Simulation summary

* C15H22AlNO (P-1): r2SCAN+rVV10 calculated least direct gap 3.25 eV